PdVSe4 (C2/m)
functional: r2SCAN+rVV10
mean Bader charge (Pd): 0.30 e
mean Bader charge (V): 1.42 e
mean Bader charge (Se): -0.43 e

cubic Mn$_2$CrAl (No. 225)
functional: DFT (r2SCAN)
mean Bader charge (Mn): -0.18 e
mean Bader charge (Cr): 0.11 e
mean Bader charge (Al): 0.25 e

tetragonal Zr$_2$IrAu (No. 123)
functional: DFT (r2SCAN)
mean Bader charge (Zr): 1.53 e
mean Bader charge (Ir): -1.74 e
mean Bader charge (Au): -1.32 e

Rb4GaBr5 (I4)
functional: r2SCAN+rVV10
mean Bader charge (Rb): 0.84 e
mean Bader charge (Ga): 0.64 e
mean Bader charge (Br): -0.80 e

monoclinic Ag$_2$CdSiSe$_2$S$_2$ (No. 5)
functional: DFT (r2SCAN)
mean Bader charge (Ag): 0.39 e
mean Bader charge (Cd): 0.91 e
mean Bader charge (Si): 2.44 e
mean Bader charge (Se): -0.94 e
mean Bader charge (S): -1.13 e

tetragonal CaMn$_2$Si$_2$C (No. 123)
functional: DFT (r2SCAN)
mean Bader charge (Ca): 1.38 e
mean Bader charge (Mn): 0.65 e
mean Bader charge (Si): -0.69 e
mean Bader charge (C): -1.31 e

monoclinic La$_3$Pt$_4$Ge$_2$ (No. 12)
functional: DFT (r2SCAN)
mean Bader charge (La): 1.68 e
mean Bader charge (Pt): -1.17 e
mean Bader charge (Ge): -0.19 e

tetragonal Pt$_4$GaGe (No. 123)
functional: DFT (r2SCAN)
mean Bader charge (Pt): -0.45 e
mean Bader charge (Ga): 0.94 e
mean Bader charge (Ge): 0.88 e

orthorhombic VFe$_2$AlB$_4$ (No. 47)
functional: DFT (r2SCAN)
mean Bader charge (V): 1.33 e
mean Bader charge (Fe): -0.08 e
mean Bader charge (Al): 1.87 e
mean Bader charge (B): -0.76 e

orthorhombic Zr$_2$Ir (No. 62)
functional: DFT (r2SCAN)
mean Bader charge (Zr): 1.45 e
mean Bader charge (Ir): -2.90 e

orthorhombic BaRuIn$_4$ (No. 51)
functional: DFT (r2SCAN)
mean Bader charge (Ba): 1.19 e
mean Bader charge (Ru): -0.93 e
mean Bader charge (In): -0.06 e

tetragonal CaCr$_2$P$_2$ (No. 139)
functional: DFT (r2SCAN)
mean Bader charge (Ca): 1.46 e
mean Bader charge (Cr): 0.75 e
mean Bader charge (P): -1.48 e

C14H19NO3S (P-1)
functional: r2SCAN+rVV10
mean Bader charge (C): 0.09 e
mean Bader charge (H): 0.05 e
mean Bader charge (O): -1.32 e
mean Bader charge (N): -1.37 e
mean Bader charge (S): 3.18 e

orthorhombic zirconium(IV) oxide (ZrO$_2$) (No. 62)
functional: DFT (r2SCAN)
mean Bader charge (Zr): 2.68 e
mean Bader charge (O): -1.34 e

Zn7Ga3 (C2/m)
functional: DFT (r2SCAN)
mean Bader charge (Zn): 0.03 e
mean Bader charge (Ga): -0.07 e

rhombohedral TaHTeSe (No. 160)
functional: r2SCAN+rVV10
mean Bader charge (Ta): 1.69 e
mean Bader charge (H): -0.49 e
mean Bader charge (Te): -0.44 e
mean Bader charge (Se): -0.75 e

monoclinic La$_3$YMg (No. 12)
functional: DFT (r2SCAN)
mean Bader charge (La): 0.14 e
mean Bader charge (Mg): -0.71 e

Na4MnN3 (C2/c)
functional: DFT (r2SCAN)
mean Bader charge (Na): 0.84 e
mean Bader charge (Mn): 1.07 e
mean Bader charge (N): -1.47 e

orthorhombic Ca$_2$AgSi$_3$ (No. 70)
functional: DFT (r2SCAN)
mean Bader charge (Ca): 1.42 e
mean Bader charge (Ag): -0.81 e
mean Bader charge (Si): -0.68 e

tetragonal LaAgCu$_2$F$_8$ (No. 82)
functional: r2SCAN+U
mean Bader charge (Ag): 0.83 e
mean Bader charge (La): 2.40 e
mean Bader charge (Cu): 1.40 e
mean Bader charge (F): -0.75 e

monoclinic Sr$_2$CoScO$_6$ (No. 12)
functional: r2SCAN+U
mean Bader charge (Sr): 1.63 e
mean Bader charge (Co): 1.78 e
mean Bader charge (Sc): 2.05 e
mean Bader charge (O): -1.18 e

monoclinic C$_7$H$_9$BrCuN (No. 15)
functional: r2SCAN+rVV10
mean Bader charge (N): -1.33 e
mean Bader charge (H): 0.05 e
mean Bader charge (Cu): 0.57 e
mean Bader charge (C): 0.13 e
mean Bader charge (Br): -0.59 e

tetragonal VFe$_4$Co (No. 123)
functional: DFT (r2SCAN)
mean Bader charge (V): 0.83 e
mean Bader charge (Fe): -0.14 e
mean Bader charge (Co): -0.25 e

Rb3Y3NpS8 (R-3m)
functional: r2SCAN+rVV10
mean Bader charge (Rb): 0.82 e
mean Bader charge (Y): 2.04 e
mean Bader charge (Np): 2.05 e
mean Bader charge (S): -1.33 e

monoclinic Cr$_4$OF$_{11}$ (No. 3)
functional: r2SCAN+U
mean Bader charge (Cr): 2.12 e
mean Bader charge (O): -0.81 e
mean Bader charge (F): -0.70 e

orthorhombic Nb$_3$V$_3$Ir$_2$ (No. 25)
functional: DFT (r2SCAN)
mean Bader charge (Nb): 0.77 e
mean Bader charge (V): 0.78 e
mean Bader charge (Ir): -2.33 e

tetragonal SrPtAs (No. 109)
functional: DFT (r2SCAN)
mean Bader charge (Sr): 1.45 e
mean Bader charge (Pt): -0.93 e
mean Bader charge (As): -0.52 e

rhombohedral Li$_2$SrCaCl$_6$ (No. 146)
functional: r2SCAN+rVV10
mean Bader charge (Li): 0.91 e
mean Bader charge (Sr): 1.64 e
mean Bader charge (Ca): 1.61 e
mean Bader charge (Cl): -0.85 e

orthorhombic Ni$_3$Pt (No. 63)
functional: DFT (r2SCAN)
mean Bader charge (Ni): 0.19 e
mean Bader charge (Pt): -0.57 e

Ag2SiF6 (C2/m)
functional: DFT (r2SCAN)
mean Bader charge (Ag): 0.83 e
mean Bader charge (Si): 3.41 e
mean Bader charge (F): -0.85 e

monoclinic SrZnUO$_5$ (No. 15)
functional: DFT (r2SCAN)
mean Bader charge (Sr): 1.67 e
mean Bader charge (Zn): 1.34 e
mean Bader charge (U): 3.00 e
mean Bader charge (O): -1.20 e

monoclinic Ca$_2$NiGe$_2$ (No. 12)
functional: DFT (r2SCAN)
mean Bader charge (Ca): 1.35 e
mean Bader charge (Ni): -0.56 e
mean Bader charge (Ge): -1.07 e